Computed values

[DFT (LDA)] Cu4ZnLa (F-43m), on the lattice of LaAuCu4: N(E) within ~0.2 eV of EF = 0.487 states/eV per atom